{"formula": "ZrSc₃", "sg": "P6₃/mmc", "xc": "r²SCAN", "formation energy [eV per atom]": 0.0}